Computed values

* AuHfNi4 (space group F-43m, No. 216): HISS volume 12.7 Å³/atom
* Al10Mn2Zr (space group Cmcm, No. 63): r2SCAN meta-GGA volume 15.5 Å³/atom